Computed values

1. trigonal Al<sub>4</sub>Se<sub>3</sub>S (space group No. 156): DFT-LDA unit-cell volume 185.4 Å³, number of formula units Z 1, volume per atom 23.18 Å³
2. Cs2ZnCl4F (space group P4/mmm): GGA-PBEsol unit cell volume (Z = 1) 235.3 Å³
3. RbNaCd2P2 (space group P4mm): PET-MAD-S 1.6 (machine-learned potential) unit cell volume 155.8 Å³, number of atoms in the cell 6, volume per atom 25.97 Å³
4. monoclinic BaS<sub>2</sub> (barium disulfide) (space group No. 15): PET-OMAD-S+D3(BJ) (machine-learned potential) volume of the unit cell 326.7 Å³, number of atoms in the cell 12
5. trigonal Ga<sub>3</sub>NPAs (space group No. 156): PET-OMAD-S (machine-learned potential) volume of the conventional unit cell (6 atoms) 107.0 Å³
6. monoclinic Hf<sub>4</sub>Ta<sub>4</sub>GeSi<sub>8</sub>As<sub>3</sub>SeS<sub>3</sub> (space group No. 8): r²SCAN volume of the unit cell (Z = 2) 794.4 Å³, volume per atom 16.55 Å³
7. cubic CuBC<sub>4</sub>N<sub>4</sub> (copper(I) tetracyanoborate) (space group No. 216): r²SCAN unit cell volume 1254 Å³, number of atoms in the cell 40
8. SrAg2Au (space group R3m): HSE unit cell volume (hexagonal axes) 303.0 Å³, number of atoms in the cell 12
9. orthorhombic SrGa<sub>2</sub>Te<sub>4</sub> (space group No. 66): PET-OMat-S (machine-learned potential) cell volume V 961.1 Å³, number of atoms in the cell 28
10. orthorhombic Al<sub>2</sub>Te<sub>3</sub> (dialuminum tritelluride) (space group No. 44): r²SCAN cell volume 327.8 Å³, number of atoms in the cell 10
11. triclinic PdIn<sub>24</sub>As<sub>7</sub>Se<sub>24</sub> (space group No. 1): r2SCAN+rVV10 cell volume V 1607 Å³, number of atoms in the cell 56
12. rhombohedral Ge<sub>4</sub>SSe<sub>2</sub>Te (space group No. 160): DFT-LDA (remark: doubtful: it relaxed to a cell whose proportions differ from the given one's by over 8%) unit cell volume (hexagonal axes) 522.4 Å³, number of formula units Z 3
13. monoclinic CaCdAl<sub>8</sub>O<sub>14</sub> (space group No. 5): HSE cell volume 590.5 Å³, number of atoms in the cell 48
14. cubic ordered CdTe<sub>0.75</sub>Se<sub>0.25</sub> (space group No. 215): GGA-PBE cell volume 273.8 Å³, number of atoms in the cell 8
15. orthorhombic ZrAlSb<sub>2</sub> (space group No. 38): r²SCAN cell volume 183.9 Å³, number of atoms in the cell 8
16. hexagonal Nb<sub>2</sub>Mn<sub>3</sub>Pt (space group No. 194): PET-OMat-S (machine-learned potential) conventional cell volume (Z = 2) 167.8 Å³, volume per atom 13.99 Å³